Simulation summary

Li2TaNbO6 (R3) | r²SCAN | C11 223 GPa | C12 59.5 GPa | C13 76.3 GPa | C33 262 GPa | C44 75.2 GPa | C14 3.6 GPa
molybdenum ditelluride/antimonene heterobilayer | HSE06 with r2SCAN's spin-orbit shift | computed band gap of antimonene 1.466 eV | computed band gap of MoTe$_2$ 1.367 eV
trigonal Ba$_3$Mg$_2$Cu$_2$Sb$_4$ (P$\bar{3}$m1), hole carriers | HSE06 + SOC | Seebeck coefficient S at T = 600 K and doping concentration 1e+18 cm⁻³ 380 μV/K | Seebeck coefficient S at T = 600 K and doping concentration 1e+19 cm⁻³ 207 μV/K | Seebeck coefficient S at T = 600 K and doping concentration 1e+20 cm⁻³ 80 μV/K
orthorhombic GaTeF (Pnnm) | r2SCAN+rVV10 | average on-site harmonic force constant for gallium 205 N/m | average on-site harmonic force constant for tellurium 132 N/m | average on-site harmonic force constant for fluorine 116 N/m
rhombohedral Co$_2$NiPdAl$_4$ (R$\bar{3}$m) | r²SCAN | resistivity × MFP, worst axis 13.4 ×10⁻¹⁶ Ω m² | current spin polarization 64 %
monoclinic LiCl$_2$F$_8$ (C2/c) | r2SCAN+rVV10 | ΔE$_f$ -1.09 eV atom⁻¹
rhombohedral Sn$_3$TeSe$_8$ (R$\bar{3}$m), T/K = 300 | r2SCAN+rVV10 | median group velocity of heat-carrying phonons along the direction of lowest thermal conductivity 1.1 km s⁻¹ | median τ of heat-carrying phonons along the direction of lowest κ 55 ps
hexagonal Ti$_4$SnC$_2$P (P$\bar{6}$m2) | r²SCAN | B$_0$ 165 GPa
trigonal BaMgPt$_2$Si$_2$ (P$\bar{3}$m1) | r²SCAN | ΔE$_f$ -0.87 eV atom⁻¹
tetragonal Tl$_2$BeSnS$_4$ (I$\bar{4}$) | r2SCAN+rVV10 | density-of-states mass of conduction electrons 5.4 m₀ | conduction band effective density of states N$_c$ at room temperature 3.1e+20 cm^-3 | energy separation to the next conduction band 0.26 eV | effective mass (holes) 0.57 m₀ | hole density-of-states effective mass 0.88 m₀ | effective density of states in the valence band at room temperature 2.1e+19 cm^-3
C30H8F10N4 (P-1) | r2SCAN+rVV10 | mean atoms-in-molecules (AIM) basin volume for C 9.0 Å^3 | mean atoms-in-molecules (AIM) basin volume for H 6.2 Å^3 | mean atoms-in-molecules (AIM) basin volume for N 13.2 Å^3 | mean atoms-in-molecules (AIM) basin volume for F 14.8 Å^3
Sn3SeS2 (Immm) | r2SCAN+rVV10 | electronic density of states at the Fermi level N(E$_F$) 0.015 per eV per atom
monoclinic Bi$_3$Mn$_2$O$_7$ (P2$_1$) | r2SCAN+U | E above hull 59 meV per atom | density 8.05 g/cm3 | spin-orbit-corrected formation energy per atom -1.461 eV atom⁻¹
KCN (Cc), (010) surface, 6.5 Å film | HSE06 | surface EA 0.54 eV
HfMoO4 (C2/m) | r²SCAN | B$_0$ 156 GPa
monoclinic MnCu$_5$Au$_4$ (C2/m) | r²SCAN | average Bader charge of Mn 0.95 e | average Bader charge of Cu 0.23 e | average Bader charge of Au -0.52 e